formula & symmetry & system & functional & remark & result \\
\hline
cubic In$_{5}$La$_{3}$O$_{12}$ & #230 & (211) face & r²SCAN & may be polar & γ$_{surf}$ 1.33 J m⁻² \\
CaWO$_{4}$(001) [I4$_{1}$/a]/Cu$_{3}$NbS$_{4}$(100) [P-43m] junction & - & - & r2SCAN+rVV10 & - & work of separation per unit area 0.579 J m⁻²; shortest distance across the interface 1.98 angstrom; interfacial dipole -1.69 eV \\
rhombohedral EuBaPBr & #160 & - & r2SCAN+rVV10 & - & Br quadrupolar coupling constant C$_{Q}$ (absolute value) 14.3 MHz; highest pure quadrupole resonance frequency of bromine 7.13 MHz \\
C13H6F3I2N & P212121 & at 6 GPa & r2SCAN+D3(BJ) & doubtful: the cell isn't fully relaxed & hole effective mass (harmonic mean over directions) 1.179 m0 \\